Computed values

B1 CsF, at 2 GPa by GLLB-SC → hole conductivity effective mass (directional harmonic mean) 1.818 m_0